| Formula | Space group | System | Theory | Remark | Result |
|---|---|---|---|---|---|
| C7H3NO4Pb | P21/c | (011) surface, ending in H (out of C2O2H3) over H (out of ONH), C, half a plane of C, PbO, ON (out of ONH), Pb, C2O2H2 (out of C2O2H3) and OH, from the bulk band edges | DFT-HSE06 | - | E_vac − E_VBM 6.75 eV |
| trigonal silicon(IV) sulfide | P3221, no. 154 | under an applied pressure of 3 GPa | r²SCAN+D3(BJ)-ATM | - | wavenumber of the lowest-lying optical phonon at the Brillouin zone centre (negative if imaginary) 78.96 cm-1; ⟨ε∞⟩ 5.817; orientationally averaged refractive index in the long-wavelength limit 2.412; birefringence Δn (ne − no) 0.132 |
| Ag2NiRhF8 | P2/m | - | r²SCAN+U | - | shortest Ni–F distance 1.92 Å; shortest Rh–F distance 1.96 Å; shortest Ag–F distance 2.23 Å |
| monoclinic Mg5MnCl12 | C2/m, no. 12 | - | r²SCAN+U+rVV10 | - | mh* along a 12 m0; hole effective mass along b 12 m0 |
| a-Al0.8Si0.2O1.6/SiGe heterojunction | - | - | r²SCAN with hybrid band edges | a learned potential made the glass; this method failed its lab check | barrier height for electrons going from SiGe to Al0.8Si0.2O1.6 2.455 eV; barrier height for holes going from SiGe to Al0.8Si0.2O1.6 4.197 eV |
| triclinic SrY2Si3O10 | P-1, no. 2 | substitutional vanadium on the yttrium site, atomic position 2i: 0.34, 0.24, 0.69 | DFT-HSE06 | - | double donor level (2+/+) above Ev 0.70 eV; double donor level (2+/+) below Ec 6.12 eV; donor level (+/0) above Ev 2.05 eV; donor level (+/0) below Ec 4.77 eV; acceptor level (0/-) above Ev 4.34 eV; acceptor level (0/-) below Ec 2.47 eV |
| NbVRu3Ge2 | R3m | - | DFT (LDA) | doubtful: it includes the strain energy of another functional's geometry | enthalpy of formation -0.38 eV/atom |
| PmTbS3 | Pnma | - | r²SCAN shifted to the HSE06 gap | - | long-wavelength index of refraction 2.64; optical permittivity ε_opt 6.98; refractive index at a wavelength of 589 nm 2.86; long-wavelength refractive-index anisotropy 0.037; optical anisotropy Δn (589 nm) 0.034; direct optical absorption onset E_onset at 1 μm⁻¹ 2.03 eV |